DFT results

formula & symmetry & method & remark & result \\
\hline
BaCdS2 & No. 156 & r2SCAN & - & total magnetization 0.00 μB per formula unit \\
TiNbO4 & No. 119 & HSEsol & - & total spin moment 0.92 μB/formula unit \\
KMn4F13 & I-4 & PBE+U & another spin order may be lower & total magnetic moment 16.00 μB per formula unit \\
Co7Pt & No. 225 & r2SCAN & - & net moment per formula unit 13.7 μB \\
CsVWO6 & No. 9 & HSEsol & - & total spin moment per formula unit 0.00 μB \\
VMnGaC & No. 187 & rev-vdW-DF2 & another spin order may be lower & magnetic moment 1.16 μB/formula unit \\
Cs2Cr2Sb2O7 & No. 12 & r2SCAN & - & net moment 0.00 μB/formula unit \\
1T-niobium ditelluride & No. 164 & r²SCAN+rVV10 & the magnetic order is undecided & total magnetization 0.00 μB per formula unit \\
Ca2FeMoO6 & No. 123 & TASK & another spin order may be lower & total magnetic moment 5.23 μB per formula unit \\
Th2C2Se & No. 15 & r2SCAN & - & magnetic moment per formula unit 0.00 μB \\
Ti2VSnSe8 & No. 164 & PBE & another spin order may be lower & magnetic moment per formula unit 1.10 μB \\
InAlS2 & P63mc & r²SCAN+rVV10 & - & total magnetization 0.00 μB per formula unit \\
K2PdP2 & No. 63 & r²SCAN+rVV10 & - & total magnetic moment per formula unit 0.00 μ_B \\
BaSr2RhO5 & No. 71 & HSE06 & other calculations of this phase find no net moment & magnetic moment per formula unit 1.00 μB \\
CuZnCoFeS4 & Pc & r²SCAN+rVV10 & - & magnetic moment 2.0 μB per formula unit \\
Ti4C3Cl & No. 194 & r2SCAN & - & magnetic moment 0.00 μB per formula unit \\